Computed values

| Compound | Symmetry | System | Method | Néel temperature by the fit to orders [K] |
|---|---|---|---|---|
| Li<sub>2</sub>Fe<sub>3</sub>O<sub>5</sub> | Pnna | transition: Néel | r2SCAN+U fit to orders, Monte Carlo | 552 |